{"formula": "tetragonal yttrium orthovanadate", "sg": "I4_1/amd, No. 141", "xc": "BEEF-vdW", "volume of the unit cell (Z = 4) [Å³]": 330.2}
{"formula": "cubic cerium zirconate", "sg": "Fd-3m, No. 227", "xc": "r²SCAN", "unit cell volume (88 atoms) [Å³]": 1242}
{"formula": "orthorhombic Ba2Sr3(BO3)3Br", "sg": "C222_1, No. 20", "xc": "r²SCAN", "conventional cell volume (Z = 4) [Å³]": 1146}
{"formula": "face-centered cubic nickel", "xc": "GGA-PBEsol", "volume of the conventional unit cell (4 atoms) [Å³]": 41.53}
{"formula": "monoclinic MgSnZn2Te4", "sg": "C2/m, No. 12", "xc": "PET-MAD-S 1.6 (machine-learned potential)", "cell volume V [Å³]": 419.8, "number of formula units Z": 2, "volume per atom [Å³]": 26.24}
{"formula": "hexagonal Ag2UF6", "sg": "P-62m, No. 189", "xc": "GGA-PBEsol", "cell volume V (Z = 1) [Å³]": 122.9}
{"formula": "ferroelectric α-potassium tetrabromozincate", "xc": "HSEsol", "cell volume [Å³]": 480.9, "number of atoms in the cell": 14, "volume per atom [Å³]": 34.35}
{"formula": "cubic MgScCuSn", "sg": "F-43m, No. 216", "xc": "HSE06", "cell volume (Z = 4) [Å³]": 310.2}
{"formula": "monoclinic Nb2VCrAs4", "sg": "P2/m, No. 10", "xc": "r²SCAN", "cell volume [Å³]": 138.2, "number of atoms in the cell": 8, "volume per atom [Å³]": 17.27}
{"formula": "tetragonal Ti5Mo4Co", "sg": "P4/mmm, No. 123", "xc": "GGA-PBEsol", "volume of the conventional unit cell (10 atoms) [Å³]": 147.7, "volume per atom [Å³]": 14.77}
{"formula": "m-lanthanum vanadate", "xc": "BLYP", "unit-cell volume [Å³]": 355.0, "number of atoms in the cell": 24}
{"formula": "monoclinic Ga8Te5Se3", "sg": "Pm, No. 6", "xc": "r2SCAN+D3(BJ)", "cell volume [Å³]": 452.4, "number of formula units Z": 1}